NbAg3 (space group Pm-3m, No. 221) | SevenNet-0 (machine-learned potential) | unit-cell volume 72.72 Å³ | number of formula units Z 1
CdMgZnS3 (space group Pm) | PET-OMAD-S (machine-learned potential) | volume of the unit cell (Z = 2) 265.4 Å³ | volume per atom 22.12 Å³
ZrTi5O3 (space group P31m, No. 157) | SevenNet-0 (machine-learned potential) | cell volume V 115.4 Å³ | number of formula units Z 1
NiRuAl3 (space group I4mm) | r2SCAN | conventional cell volume 130.5 Å³ | number of atoms in the cell 10 | volume per atom 13.05 Å³
ZrNi5 (space group Cmmm, No. 65) | LDA | unit cell volume 138.5 Å³ | number of formula units Z 2 | volume per atom 11.54 Å³
B2 TmAu | OFR2 | conventional cell volume 42.72 Å³ | number of formula units Z 1 | volume per atom 21.36 Å³
NaLiAl4Si2O10(OH)2 (space group C2, No. 5) | r2SCAN | conventional cell volume 870.3 Å³ | number of atoms in the cell 88
Na2Ni3Se4 (space group Fmmm, No. 69) | r2SCAN+rVV10 | volume of the unit cell (36 atoms) 711.1 Å³ | volume per atom 19.75 Å³